DFT results

[r²SCAN+U] monoclinic Mn2CuKO6 (space group C2/m, No. 12): cell volume (Z = 2) = 274.6 Å³, volume per atom = 13.73 Å³
[r²SCAN] monoclinic AgHg2La8 (space group C2/m, No. 12): cell volume = 719.2 Å³, number of formula units Z = 2
[vdW-DF2] tetragonal In2CuPSe2 (space group I-4m2, No. 119): cell volume (12 atoms) = 346.8 Å³
[GGA-PBE] tetragonal lanthanum oxytelluride (space group I4/mmm, No. 139): cell volume (Z = 2) = 225.7 Å³
[HSE] monoclinic CdPb3SSe3 (space group Cm, No. 8): cell volume = 433.2 Å³, number of formula units Z = 2, volume per atom = 27.07 Å³
[SevenNet-l3i5 (machine-learned potential)] tetragonal Cr2Sr4C (space group I41/amd, No. 141) (remark: not the ground state): cell volume (Z = 4) = 925.1 Å³, volume per atom = 33.04 Å³
[r²SCAN+U] orthorhombic CaFeO5As (space group P212121, No. 19): cell volume (Z = 4) = 401.9 Å³
[SevenNet-l3i5 (machine-learned potential)] zinc-blende ZnSe (space group F-43m): cell volume = 189.1 Å³, number of formula units Z = 4, volume per atom = 23.64 Å³
[r²SCAN] tetragonal AlGaAu2Y (space group P4/nmm, No. 129): cell volume (Z = 2) = 194.9 Å³
[PET-OMat-S (machine-learned potential)] orthorhombic RuTa (space group Pnma, No. 62): cell volume (8 atoms) = 129.9 Å³, volume per atom = 16.24 Å³
[r²SCAN] tetragonal Al4Zn (space group I4/m, No. 87): cell volume = 157.6 Å³, number of atoms in the cell = 10
[LAK] tetragonal silver(I,III) oxide: cell volume = 456.7 Å³, number of formula units Z = 16, volume per atom = 14.27 Å³
[GGA-PBEsol] trigonal IrKS2 (space group P-3m1, No. 164): cell volume = 79.67 Å³, number of formula units Z = 1, volume per atom = 19.92 Å³
[BLYP] SnPbGe7Si (space group Cm): cell volume = 570.2 Å³, number of formula units Z = 2
[PET-OMat-S (machine-learned potential)] monoclinic RuCoSb2 (space group P21/m, No. 11): cell volume = 143.6 Å³, number of formula units Z = 2, volume per atom = 17.95 Å³
[r²SCAN+rVV10] orthorhombic Sn3S5 (space group Cmcm, No. 63): cell volume = 727.4 Å³, number of formula units Z = 4
[MACE-MPA-0 (machine-learned potential)] trigonal CrNb3Hf2N6 (space group P3m1, No. 156): cell volume = 129.8 Å³, number of atoms in the cell = 12
[PET-OMAD-S (machine-learned potential)] trigonal Lu3SeS2 (space group P-3m1, No. 164): cell volume (Z = 1) = 119.7 Å³
[BLYP] Mg2Sn3S3Se2 (space group R-3m): cell volume (hexagonal axes, 30 atoms) = 760.3 Å³
[RPBE] tetragonal strontium chromate (space group I41/amd, No. 141): cell volume = 406.2 Å³, number of formula units Z = 4, volume per atom = 16.93 Å³
[GGA-PBEsol] orthorhombic copper cadmium germanium sulfide (space group Fmm2, No. 42): cell volume = 620.3 Å³, number of formula units Z = 4, volume per atom = 19.38 Å³
[r²SCAN] tetragonal RuMnCeGe2 (space group I-4m2, No. 119): cell volume (Z = 2) = 182.5 Å³
[r²SCAN] triclinic MnMg4N4 (space group P-1, No. 2): cell volume = 205.4 Å³, number of formula units Z = 2
[LDA] tetragonal scandium dioxide (space group P42/mnm, No. 136): cell volume = 72.69 Å³, number of atoms in the cell = 6, volume per atom = 12.11 Å³